Simulation summary

Within DFT-LDA, Cr2Te3 (R-3, rhombohedral) is found to have a cell volume (hexagonal axes) of 683.5 Å³ and a number of formula units Z of 6.
Within r2SCAN meta-GGA, NbW9 (P4/mmm) is found to have a cell volume (Z = 2) of 321.4 Å³ and a volume per atom of 16.07 Å³.
GaInN2 (C2/m, monoclinic) was studied in SevenNet-0 (machine-learned potential), where its volume of the conventional unit cell equals 185.9 Å³ and its number of atoms in the cell equals 16.
Ba2Ca13Pt6In3 (C2/m, monoclinic) was studied in r2SCAN meta-GGA, where its volume of the unit cell (96 atoms) equals 2799 Å³ and its volume per atom equals 29.16 Å³.
Within DFT-LDA, Li(H2SeO3)(HSeO3) (Pc, monoclinic) is found to have a unit cell volume (24 atoms) of 234.0 Å³.
Within optB88-vdW, ScInN2 (R3m, rhombohedral) is found to have a volume of the conventional unit cell (hexagonal axes) of 365.5 Å³ and a number of formula units Z of 6.
Cs3Ag2I (P4/mmm, tetragonal) was studied in AM05, where its cell volume equals 270.9 Å³ and its number of formula units Z equals 1.
Au3TaSe4 (P-43m, cubic) was studied in r2SCAN+rVV10, where its unit cell volume equals 217.6 Å³ and its number of formula units Z equals 1.
Cd6S5Se (P3m1) was studied in Stillinger-Weber (force field), where its unit cell volume equals 303.5 Å³ and its number of formula units Z equals 1.
Sc2Ir2O7 (Fd-3m, cubic) was studied in r2SCAN meta-GGA, where its unit cell volume equals 957.4 Å³ and its number of atoms in the cell equals 88.
Within r2SCAN meta-GGA, Sr3La4O9 (Cc, monoclinic) is found to have a cell volume V (Z = 4) of 1044 Å³.
H3Se2 (P1, triclinic) was studied in HSE06+D3(BJ), where its volume of the unit cell equals 166.3 Å³ and its number of formula units Z equals 2.